Simulation summary

InScCO (R-3m, rhombohedral) was studied in SevenNet-0 (machine-learned potential), where its unit-cell volume (hexagonal axes) equals 341.8 Å³ and its number of formula units Z equals 6. ZnCuPt2 (I4/mmm, tetragonal) was studied in r²SCAN, where its unit cell volume equals 110.3 Å³ and its number of formula units Z equals 2.